At the HSE06 hybrid DFT level, holes trapped by the film itself in amorphous Zr2Al2O7 (remark: this method missed its lab check; a learned potential made the glass) shows a σ of the vertical level E − EV over sites, q = +1 → 0 of 0.27 eV.
According to HSE06 hybrid DFT, the point defect Hf_Si in a-HfSiNO (atomic ratio Hf:Si:N:O = 18.2:18.2:18.2:45.5) (remark: this method missed its lab check in oxides; a learned potential made the glass; only 3 of 6 sites gave a value) has a σ of the vertical level E − EV over sites, q = +1 → 0 of 0.10 eV and a σ of the vertical level E − EV over sites, q = -1 → 0 of 0.75 eV.
According to HSE06 hybrid DFT, the point defect V_Zr in a-ZrO (atomic ratio Zr:O = 33.3:66.7) (remark: this method missed its lab check; a learned potential made the glass) has a σ of the vertical level E − EV over sites, q = -3 → -4 of 0.31 eV and a σ of the vertical level E − EV over sites, q = -4 → -3 of 0.06 eV.
At the HSE06 hybrid DFT level, Si on Hf's site in amorphous HfSiO4 (remark: this method missed its lab check; a learned potential made the glass) shows a σ of the vertical level E − EV over sites, q = -2 → -1 of 1.12 eV.
According to HSE06 hybrid DFT, the point defect Au_Ti in a-TiO (atomic ratio Ti:O = 33.3:66.7) (remark: this method missed its lab check; a learned potential made the glass) has a σ of the vertical level E − EV over sites, q = 0 → -1 of 0.22 eV, a σ of the vertical level E − EV over sites, q = -1 → 0 of 0.08 eV, a σ of the vertical level E − EV over sites, q = -1 → -2 of 0.18 eV, a σ of the vertical level E − EV over sites, q = -2 → -1 of 0.34 eV, a σ of the vertical level E − EV over sites, q = -2 → -3 of 0.30 eV and a σ of the vertical level E − EV over sites, q = -3 → -2 of 0.37 eV.
At the HSE06 hybrid DFT level, Ge on Al's site in amorphous AlN (remark: this method missed its lab check in oxides; a learned potential made the glass; only 2 of 6 sites gave a value) shows a σ of the vertical level E − EV over sites, q = +1 → 0 of 0.14 eV.
According to HSE06 hybrid DFT, vanadium incorporated on the Si site in a-Si3N4 (remark: this method missed its lab check in oxides; a learned potential made the glass) has a σ of the vertical level E − EV over sites, q = +1 → 0 of 0.65 eV, a σ of the vertical level E − EV over sites, q = 0 → -1 of 0.58 eV and a σ of the vertical level E − EV over sites, q = -1 → 0 of 0.26 eV.
At the HSE06 hybrid DFT level, the point defect C_i in a-LaO (atomic ratio La:O = 40:60) (remark: this method missed its lab check; a learned potential made the glass; often inside a band) shows a σ of the vertical level E − EV over sites, q = +2 → +3 of 0.23 eV.